First-principles data

| Compound | Space group | Functional | Result |
|---|---|---|---|
| gamma-SnF2 | P41212 | DFT (PBEsol) | volume of the conventional unit cell 208.6 Å³; number of atoms in the cell 12 |
| Al7InP6As2 | C2 | DFT (PBE) | volume of the conventional unit cell 707.6 Å³; number of formula units Z 2 |
| La3IrPt2 | C2/m | r2SCAN meta-GGA | volume of the conventional unit cell 627.4 Å³; number of atoms in the cell 24 |
| Ga3Al2P2Sb3 | R3m | r2SCAN meta-GGA | volume of the conventional unit cell (hexagonal axes) 759.2 Å³; number of formula units Z 3 |